{"formula": "La3Ga5O12 (lanthanum gallium garnet)", "sg": "Ia-3d", "case": "point defect Pt_Ga", "xc": "the study of a defect (r²SCAN, against HSE06's band edges)", "defect's formation energy in mid-gap, under the growth that favours it [eV]": 0.50, "defect's formation energy in mid-gap on its cheapest site, under the growth that favours it [eV]": 0.50}
{"formula": "Hf2CoGe2", "sg": "P4/mbm", "case": "(100) surface, 12.4 Å film", "xc": "DFT-LDA", "work function [eV]": 4.04}
{"formula": "PdAl2Se4", "sg": "P-42m", "xc": "PET-OMAD-S (machine-learned potential)", "shear modulus (Hill average) [GPa]": 12.82, "Young's modulus (Hill average) [GPa]": 34.79, "elastic constant C11 [GPa]": 54.48, "elastic constant C12 [GPa]": 42.67, "elastic constant C13 [GPa]": 31.28, "elastic constant C33 [GPa]": 49.98}
{"formula": "MgGa2Al", "sg": "Pnma", "xc": "r²SCAN", "states at the Fermi level per eV per atom of its element (Ga 4s)": 0.084, "states at the Fermi level per eV per atom of its element (Ga 4p)": 0.29, "states at the Fermi level per eV per atom of its element (Al 3p)": 0.20}